DFT results

With r²SCAN+rVV10, we obtain for tetragonal zirconia (001) on tetragonal Ba2ZrO4 (001) a work of separation of 1.15 J/m², a shortest distance across of 1.88 Å and an interface dipole of 3.01 eV.
With r²SCAN, we obtain for PdV3O9 in C2/c an electron mass (at 12° from [10−1]) of 1.1 m_e, an electron mass (along b) of 1.3 m_e and an electron mass (at 11° from [101]) of 3.2 m_e.
Calculations on CaCu5-type EuCu5 with r²SCAN yield a field gradient Vzz (Eu) of 10.7 ×10²¹ V/m², a field gradient's asymmetry (Eu) of 0.00, a quadrupole coupling size (Eu) of 234 MHz and a highest NQR line (Eu) of 70.2 MHz.
Calculations on OsMo7Se16 in P1 (no spin) with r²SCAN+rVV10 yield an energy of formation of -0.63 eV/atom.
Calculations on ScSe2 in C2/m with HSE06 with spin-orbit coupling where it matters, over all directions yield a mean electron mass of 0.46 m_e.
With r²SCAN, we obtain for ScCoPdSn in F-43m an absorption of a small sphere in water (400 to 700 nm) of 15 μm²/μm³ and an absorption of a small sphere in water (700 to 1350 nm) of 6.1 μm²/μm³.
Calculations on Fe3Cr2Si3O12 in Cc with r²SCAN+U yield a nearest neighbours (Si–O) of 1.64 Å, a nearest neighbours (Cr–O) of 1.96 Å and a nearest neighbours (Fe–O) of 2.21 Å.
With r²SCAN, we obtain for MnGe2 in C2/m an electrons per atom (filled shells, Mn 3d) of 5.8, a band centre from the Fermi level (filled shells, Mn 3d) of -2.45 eV, an electrons per atom (filled shells, Ge 4s) of 1.5, a band centre from the Fermi level (filled shells, Ge 4s) of -8.22 eV, an electrons per atom (filled shells, Ge 4p) of 2.7 and a band centre from the Fermi level (filled shells, Ge 4p) of -3.47 eV.
Calculations on BaZnS2 in Pnma with r²SCAN yield a binding energy of a hydrogen-like donor of 32.0 meV, an orbital radius of a hydrogen-like donor of 13.3 Å and a static permittivity that screens a point charge of 17.2.
Calculations on kravtsovite (PdAg2S) with HSE06 + SOC yield a undoped Seebeck coefficient with scattering by density of states (300 K) of 8 μV/K, a undoped Seebeck coefficient with scattering by density of states (600 K) of 12 μV/K and a undoped Seebeck coefficient with scattering by density of states (900 K) of 13 μV/K.
Calculations on VW2Mo in F-43m with PBEsol + SOC yield a phonon energy below which half of the resistivity at 77 K lies of 21 meV.
With r²SCAN, we obtain for ScTiB4 in P6/mmm a unscreened plasma energy of free electrons of 5.32 eV, a least unscreened plasma energy over polarisations of 5.11 eV, a lowest plasmon of 21.36 eV, a sunlight absorbed by an opaque piece of 49 %, a daylight through a 10 nm film of 27 % and a width of hyperbolic range of 0.00 eV.
Calculations on Ag3CuAl3(110) surface in I4mm (8.4 Å slab) with HSE (remark: doubtful: it includes the strain energy of another functional's geometry) yield a surface energy of 0.90 J/m2.
With RPBE, we obtain for Ac3Cu(010) surface in Cmcm an adsorption energy of CO by RPBE of -1.65 eV.
With r²SCAN+rVV10, we obtain for Rb2GeTeS2 in C2/m a computed least direct gap with spin-orbit coupling of 1.79 eV.
With r²SCAN+rVV10, we obtain for Ba2SrTe3 in P-3m1 a rms displacement along one axis at 0 K (Ba) of 0.041 Å, a rms displacement along one axis at 0 K (Sr) of 0.046 Å and a rms displacement along one axis at 0 K (Te) of 0.042 Å.